Computed values

According to HSE06, RbMnCl3 (P4/mbm, no. 127) (uud state) has a computed energy gap of 3.87 eV.